DFT results

| Formula | Symmetry | Functional | Volume-normalised absorption cross-section of a small spherical particle in water over 400–700 nm [μm²/μm³] | Volume-normalised absorption cross-section of a small spherical particle in water over 700–1350 nm [μm²/μm³] |
|---|---|---|---|---|
| SrAmHfTiO6 | F-43m | r²SCAN+U | 1.3 | 6.8 |
| pentaniobium trisilicide (Nb5Si3) | I4/mcm | r2SCAN | 14 | 5.0 |
| Ca2Zn3Sn | Fmmm | r2SCAN | 23 | 4.6 |
| Mg8Au2Ga3 | Cmmm | r2SCAN | 16 | 2.7 |
| Ni3PdAl4 | P4/mmm | r2SCAN | 20 | 8.6 |
| La3Rh8Bi | R3m | r2SCAN | 13 | 3.3 |
| BaLa2Cu6 | P6/mmm | r2SCAN | 25 | 4.9 |
| HfCoIn5 | P4/mmm | r2SCAN | 11 | 5.4 |
| Ba4SnTeI2 | P2/m | r²SCAN+rVV10 | 11 | 5.6 |
| YIn3Te4 | R-3m | r²SCAN+rVV10 | 6.9 | 5.0 |
| Ca2YCu9 | P63/mmc | r2SCAN | 28 | 3.5 |
| SrMg2Al9 | R-3m | r2SCAN | 7.6 | 2.0 |
| Sr2Cu4InGe3 | P-4m2 | r2SCAN | 27 | 5.8 |
| MgPd8Sn2 | Immm | r2SCAN | 19 | 4.8 |
| SrAg4Al9 | I4/mcm | r2SCAN | 11 | 2.8 |
| TaNb3C2As2 | P3m1 | r2SCAN | 14 | 4.8 |
| MgIr2Ge | Fm-3m | r2SCAN | 13 | 4.9 |
| Hf2FeCo | P4/mmm | r2SCAN | 10 | 7.0 |
| Y2Rh4Ge3Sb | P-4m2 | r2SCAN | 21 | 6.0 |
| LaYIr4Si4 | P4/mmm | r2SCAN | 16 | 5.7 |
| Sr2Pd4Zn3Sn | P-4m2 | r2SCAN | 30 | 4.5 |
| NdPdGe2 | Cmcm | r2SCAN | 17 | 6.2 |
| CoNi2Cu2 | P-3m1 | r2SCAN | 16 | 3.5 |
| Co5Ni | P-62m | r2SCAN | 9.7 | 3.7 |